Calculated properties

## SmErS2Br2 (space group Pmm2)
r2SCAN+rVV10 results
remark: 4f levels left out
energy above hull (E_hull): 37 meV/atom
ρ: 5.10 g/cm^3